Calculated properties

MgAl2Se4 in I-42m; PET-OMAD-S (machine-learned potential); lowest zone-centre optic mode frequency (negative when imaginary): 84.58 cm⁻¹; average linear thermal expansion coefficient at 300 K: 11.42 ppm/°C; average Grüneisen parameter at 300 K: 0.834; heat capacity at 300 K under constant pressure: 160.16 J/(mol K); entropy at 298.15 K: 225.54 J/(mol K)
Ag3MnSc3Se8 in R-3m; DFT (r2SCAN); energy above the hull (EAH): 59 meV per atom; cohesive energy (E_coh): 4.04 eV per atom; total density of states (TDOS) at E_F: 0.07 per eV per atom; unenhanced Sommerfeld coefficient γ: 2.4 mJ/(mol K²); density: 5.54 g/cm³
IrRh2Pt (110) in P4/mmm, d_slab = 3.8 Å; PBEsol+DMFT; γ: 25.940 mJ/(mol K²)
FeRuRh6 in P4/mmm; DFT (r2SCAN); energy above the hull (EAH): 20 meV per atom; cohesive energy (E_coh): 5.50 eV per atom; total density of states (TDOS) at E_F: 0.98 per eV per atom; unenhanced Sommerfeld coefficient γ: 18.40 mJ/(mol K²); density: 11.85 g/cm³
Ta4Mo3 in C2/m; PBEsol+DMFT; γ: 11.648 mJ/(mol K²)
amorphous Si0.26Te0.74; r2SCAN+rVV10 (remark: a learned potential made the glass); vibrational entropy S_vib at 300 K: 5.26 k_B per atom; E_ZPE: 27.6 meV per atom
La5Pt4AuAl15 in I4mm; DFT (r2SCAN); energy above the hull (EAH): 0.0 meV per atom; cohesive energy (E_coh): 4.87 eV per atom; total density of states (TDOS) at E_F: 0.44 per eV per atom; unenhanced Sommerfeld coefficient γ: 25.8 mJ/(mol K²); density: 6.73 g/cm³; formation energy per atom including spin-orbit coupling: -0.883 eV per atom
B2 ScCu in Pm-3m; PET-OMAD-S (machine-learned potential); average linear thermal expansion coefficient at 300 K: 14.20 ppm/°C; average Grüneisen parameter at 300 K: 1.608; heat capacity at 300 K under constant pressure: 48.62 J/(mol K); entropy at 298.15 K: 73.24 J/(mol K)
Mn7BO12 in I41/acd; r2SCAN+U; energy above the hull (EAH): 0.0 meV per atom; total density of states (TDOS) at E_F: 0.34 per eV per atom; unenhanced Sommerfeld coefficient γ: 16.0 mJ/(mol K²); density: 4.92 g/cm³
Sc4PtGe3 in Pmm2; DFT (r2SCAN); energy above the hull (EAH): 37 meV per atom; cohesive energy (E_coh): 5.16 eV per atom; total density of states (TDOS) at E_F: 0.59 per eV per atom; unenhanced Sommerfeld coefficient γ: 11.04 mJ/(mol K²); density: 6.42 g/cm³; formation energy per atom including spin-orbit coupling: -0.982 eV per atom
MnCu2Au2 in C2/m; DFT (r2SCAN); energy above the hull (EAH): 35 meV per atom; cohesive energy (E_coh): 3.72 eV per atom; total density of states (TDOS) at E_F: 0.30 per eV per atom; unenhanced Sommerfeld coefficient γ: 3.55 mJ/(mol K²); density: 13.06 g/cm³; formation energy per atom including spin-orbit coupling: -0.161 eV per atom
Cu4Au5Ga2 in C2/m; DFT (r2SCAN); energy above the hull (EAH): 41 meV per atom; cohesive energy (E_coh): 3.56 eV per atom; total density of states (TDOS) at E_F: 0.27 per eV per atom; unenhanced Sommerfeld coefficient γ: 7.2 mJ/(mol K²); density: 13.87 g/cm³; formation energy per atom including spin-orbit coupling: -0.083 eV per atom
CuInS2 in R3m; PET-OMAD-S (machine-learned potential); entropy at 298.15 K: 137.24 J/(mol K)
Sr4Bi2O in I4mm; r2SCAN+rVV10, harmonic; ω_upper/ω_lower of the lowest phonon gap (r2SCAN, 1 if none): 1.13; DFT-r2SCAN zero point energy: 22.6 meV per atom; entropy of lattice vibrations at 298 K at the r2SCAN level: 302.4 J/(mol K)
SmRu2Ge2 in I4/mmm; DFT (r2SCAN); energy above the hull (EAH): 0.0 meV per atom; total density of states (TDOS) at E_F: 0.43 per eV per atom; unenhanced Sommerfeld coefficient γ: 5.00 mJ/(mol K²); density: 9.20 g/cm³
LaNpTe6 in Amm2; r2SCAN+rVV10; cohesive energy (E_coh): 4.10 eV per atom; total density of states (TDOS) at E_F: 0.43 per eV per atom; unenhanced Sommerfeld coefficient γ: 8.08 mJ/(mol K²); density: 7.51 g/cm³; formation energy per atom including spin-orbit coupling: -1.053 eV per atom
ZnRh2Te4 in Fd-3m; r2SCAN+rVV10; heat capacity at constant volume (50 K): 57.4 J/(mol K); heat capacity at constant volume (100 K): 121.1 J/(mol K); heat capacity at constant volume (200 K): 158.2 J/(mol K); heat capacity at constant volume (298 K): 166.6 J/(mol K); heat capacity at constant volume (600 K): 172.9 J/(mol K); heat capacity at constant volume (1000 K): 173.6 J/(mol K)
Co7Ni in Fm-3m; PBEsol+DMFT; γ: 138.16 mJ/(mol K²)
PdI2Br in Pmmn; r2SCAN+rVV10; energy above the hull (EAH): 49 meV per atom; cohesive energy (E_coh): 2.42 eV per atom; total density of states (TDOS) at E_F: 0.74 per eV per atom; unenhanced Sommerfeld coefficient γ: 6.92 mJ/(mol K²); density: 6.18 g/cm³; formation energy per atom including spin-orbit coupling: -0.218 eV per atom
Nb6PtGa in Pm-3; PBEsol+DMFT; γ: 41.040 mJ/(mol K²)
Y2Ga2Si in C2/m; DFT (r2SCAN); energy above the hull (EAH): 76 meV per atom; cohesive energy (E_coh): 4.47 eV per atom; total density of states (TDOS) at E_F: 0.47 per eV per atom; unenhanced Sommerfeld coefficient γ: 5.55 mJ/(mol K²); density: 5.38 g/cm³
Fe6BP2 in P-62m; DFT (r2SCAN); energy above the hull (EAH): 27 meV per atom; cohesive energy (E_coh): 4.82 eV per atom; total density of states (TDOS) at E_F: 0.57 per eV per atom; unenhanced Sommerfeld coefficient γ: 11.97 mJ/(mol K²); density: 7.24 g/cm³
Sr6IrAu3 in P21/c; DFT (r2SCAN); energy above the hull (EAH): 68 meV per atom; cohesive energy (E_coh): 3.34 eV per atom; total density of states (TDOS) at E_F: 0.40 per eV per atom; unenhanced Sommerfeld coefficient γ: 9.4 mJ/(mol K²); density: 6.31 g/cm³; formation energy per atom including spin-orbit coupling: -0.505 eV per atom
La4Co2Rh in I-42d; DFT (r2SCAN); energy above the hull (EAH): 166 meV per atom; cohesive energy (E_coh): 4.51 eV per atom; total density of states (TDOS) at E_F: 0.82 per eV per atom; unenhanced Sommerfeld coefficient γ: 13.51 mJ/(mol K²); density: 7.52 g/cm³
Ta2Co in I4/mcm; PBEsol+DMFT; γ: 5.736 mJ/(mol K²)
MnPd2Te3 in C2/m; DFT (r2SCAN); energy above the hull (EAH): 130 meV per atom; cohesive energy (E_coh): 3.36 eV per atom; total density of states (TDOS) at E_F: 0.58 per eV per atom; unenhanced Sommerfeld coefficient γ: 8.22 mJ/(mol K²); density: 7.41 g/cm³; formation energy per atom including spin-orbit coupling: -0.315 eV per atom
amorphous silicon boron oxynitride (B/(Si+B) = 0.34, N/(N+O) = 0.39); r2SCAN+rVV10 (remark: a learned potential made the glass; the cells have voids); vibrational entropy S_vib at 300 K: 1.40 k_B per atom; E_ZPE: 116 meV per atom
Hf3MoSi2 in P2/m; PBEsol+DMFT; γ: 11.376 mJ/(mol K²)
bcc Ta; DFT (r2SCAN); energy above the hull (EAH): 9 meV per atom; cohesive energy (E_coh): 7.96 eV per atom; total density of states (TDOS) at E_F: 1.23 per eV per atom; unenhanced Sommerfeld coefficient γ: 2.89 mJ/(mol K²); density: 16.65 g/cm³; formation energy per atom including spin-orbit coupling: -0.001 eV per atom; vs observed: cohesive energy = 8.02 eV per atom (sublimation energy), Sommerfeld coefficient = 5.7 mJ/(mol K²) (cubic), density = 16.6 g/cm³ (cubic)
KNiP3O9 in R3; r2SCAN+U; heat capacity at constant volume (50 K): 38 J/(mol K); heat capacity at constant volume (100 K): 97 J/(mol K); heat capacity at constant volume (200 K): 176 J/(mol K); heat capacity at constant volume (298 K): 225 J/(mol K); heat capacity at constant volume (600 K): 298 J/(mol K); heat capacity at constant volume (1000 K): 328 J/(mol K)
CaCoNiSn2 in I-4m2; PBEsol+DMFT; γ: 18.405 mJ/(mol K²)
PdAuCu2 in R3m; PBEsol+DMFT; γ: 2.964 mJ/(mol K²)